Formula & Space group & Functional & Computed onset above band gap [eV] & Onset of direct absorption at 10 per μm [eV] & Direct absorption at 589 nm [per μm] & Efficiency of an ideal solar cell 0.5 μm thick by direct absorption [%] \\
\hline
NaKPo & Pnma & r²SCAN+rVV10 shifted to the HSE06 gap & 0.10 & 3.12 & 2.2 & 21.4 \\
calcium aluminum phosphide (Ca3AlP3) & Pnma & r²SCAN shifted to the HSE06 gap & 0.59 & 2.90 & 0.82 & 15.4 \\
FrVTe2 & C2/c & r²SCAN+rVV10 shifted to the HSE06 gap & 0.17 & 1.11 & 11 & 17.8 \\
Rb3K2AtO6 & C2/m & r²SCAN shifted to the HSE06 gap & 0.50 & 3.58 & 0.00 & 3.7 \\
rubidium sodium nickel chloride (RbNaNi2Cl8) & R-3 & r²SCAN+U+rVV10 shifted to the HSE06 gap & 0.06 & 2.70 & 0.00 & 9.7 \\
strontium cobalt nitride (Sr5Co2N4) & P4/ncc & r²SCAN shifted to the HSE06 gap & 0.07 & 1.79 & 17 & 30.0 \\
cesium rubidium copper arsenide (Cs3RbCu2As2) & Pm & r²SCAN+rVV10 shifted to the HSE06 gap & 0.22 & 2.38 & 2.8 & 22.9 \\
Na2NpTiS4 & P2/m & r²SCAN shifted to the HSE06 gap & 0.42 & 1.04 & 25 & 14.2 \\
ScCsGeS3 & P2_1/m & r²SCAN+rVV10 shifted to the HSE06 gap & 0.10 & 2.63 & 3.6 & 23.8 \\
ThSe2Br2 & C2/m & r²SCAN+rVV10 shifted to the HSE06 gap & 0.51 & 4.05 & 0.00 & 8.0 \\
pyrostilpnite Ag3SbS3 & - & r²SCAN shifted to the HSE06 gap & 0.18 & 2.70 & 0.00 & 12.5 \\